| Compound | Space group | Functional | Result |
|---|---|---|---|
| Ti2SSe3 | P-3m1 | r2SCAN+rVV10 | volume of the conventional unit cell 256.6 Å³; number of formula units Z 2; volume per atom 21.39 Å³ |
| SnZnCu2Se2S2 | Pmn21, no. 31 | r2SCAN meta-GGA | volume of the conventional unit cell 342.5 Å³; number of atoms in the cell 16; volume per atom 21.41 Å³ |
| ZnAuZr2 | Cmmm, no. 65 | r2SCAN+rVV10 | volume of the conventional unit cell 150.3 Å³; number of atoms in the cell 8 |
| C7H5As | Pc, no. 7 | rVV10 | volume of the conventional unit cell (26 atoms) 317.0 Å³ |
| rock-salt sodium fluoride | Fm-3m, no. 225 | DFT (PBE) | volume of the conventional unit cell 104.1 Å³; number of formula units Z 4 |
| Cu2NiBa | R-3m, no. 166 | r2SCAN meta-GGA | volume of the conventional unit cell (hexagonal axes, 12 atoms) 246.8 Å³; volume per atom 20.57 Å³ |
| BiMn2Na3O6 | C2/m, no. 12 | DFT (PBEsol) | volume of the conventional unit cell 292.6 Å³; number of atoms in the cell 24; volume per atom 12.19 Å³ |
| AgSbP2O8 | P-3, no. 147 | r2SCAN meta-GGA | volume of the conventional unit cell (Z = 1) 151.4 Å³ |
| SnZnNa2S4 | I-42m, no. 121 | r2SCAN meta-GGA | volume of the conventional unit cell (16 atoms) 396.5 Å³ |
| NiPdScCd | P4/nmm, no. 129 | DFT (PBEsol) | volume of the conventional unit cell 127.6 Å³; number of formula units Z 2; volume per atom 15.94 Å³ |
| ZnCdMg2S4 | P-42m, no. 111 | DFT (PBEsol) | volume of the conventional unit cell 177.5 Å³; number of formula units Z 1 |
| YPt2Zn4 | P42/mnm | r2SCAN meta-GGA | volume of the conventional unit cell 234.2 Å³; number of formula units Z 2 |
| KEuPSe4 | P21/m | RPBE | volume of the conventional unit cell (Z = 2) 467.2 Å³ |
| LaZn | Pm-3m | DFT (PBEsol) | volume of the conventional unit cell (Z = 1) 50.11 Å³; volume per atom 25.06 Å³ |
| BaSI | Immm, no. 71 | r2SCAN+rVV10 | volume of the conventional unit cell 462.7 Å³; number of formula units Z 4 |
| OsAgO3 | F-43m, no. 216 | r2SCAN meta-GGA | volume of the conventional unit cell (80 atoms) 1054 Å³ |
| MoTi3Ge2 | P-3m1, no. 164 | DFT (PBEsol) | volume of the conventional unit cell (6 atoms) 90.08 Å³; volume per atom 15.01 Å³ |
| Cd3ZnBe2Te6 | P1, no. 1 | DFT (PBEsol) | volume of the conventional unit cell 341.7 Å³; number of formula units Z 1 |
| Ga2AlP2Sb | P3m1 | DFT-LDA | volume of the conventional unit cell 135.3 Å³; number of formula units Z 1 |
| NbWSSe3 | Pmn21 | rVV10 | volume of the conventional unit cell (12 atoms) 257.3 Å³ |
| GaMn8La18Sb36 | C2, no. 5 | r2SCAN meta-GGA | volume of the conventional unit cell (Z = 2) 3732 Å³; volume per atom 29.62 Å³ |
| NbW2 | I4/mmm, no. 139 | DFT (PBEsol) | volume of the conventional unit cell 97.28 Å³; number of formula units Z 2; volume per atom 16.21 Å³ |
| NiCaPCl | I-4m2, no. 119 | RPBE | volume of the conventional unit cell 335.0 Å³; number of atoms in the cell 16 |
| full-Heusler AlCo2Mn | - | r2SCAN meta-GGA | volume of the conventional unit cell 181.4 Å³; number of formula units Z 4 |
| trichromium dicarbide (Cr3C2) | Cmcm, no. 63 | r2SCAN meta-GGA | volume of the conventional unit cell 176.2 Å³; number of formula units Z 4 |
| In3Mg5 | Fmmm, no. 69 | r2SCAN meta-GGA | volume of the conventional unit cell 721.0 Å³; number of formula units Z 4 |
| MgSiCo2 | Fm-3m, no. 225 | WC | volume of the conventional unit cell (Z = 4) 181.3 Å³ |
| Zr2CrAsSe4 | C2/m, no. 12 | r2SCAN+rVV10 | volume of the conventional unit cell (32 atoms) 736.3 Å³ |
| Ru5MgSi4 | P4/mmm, no. 123 | r2SCAN meta-GGA | volume of the conventional unit cell (10 atoms) 128.5 Å³; volume per atom 12.85 Å³ |
| In2AgNi | Imm2, no. 44 | r2SCAN+rVV10 | volume of the conventional unit cell (8 atoms) 147.8 Å³ |
| CoMn3Ba2As4 | P42/mcm, no. 132 | r2SCAN meta-GGA | volume of the conventional unit cell 455.4 Å³; number of atoms in the cell 20 |
| AgPd2Mg | I4/mmm, no. 139 | DFT (PBEsol) | volume of the conventional unit cell (Z = 4) 247.4 Å³ |